TlCuSb2Te4 (space group No. 160), temperature: 600 / self-consistent phonons (a learned potential corrected by r²SCAN, on DFT's structure as the potential relaxed it when warm) / vibrational free energy at 600 K from SCPH with an r2SCAN-corrected potential: -266.2 meV atom⁻¹ / vibrational entropy at 600 K from SCPH with an r2SCAN-corrected machine-learning potential: 542.4 J/(mol K) / lattice anharmonicity σ at 600 K (SCPH with an r²SCAN-corrected force field, zero-point effects omitted): 0.50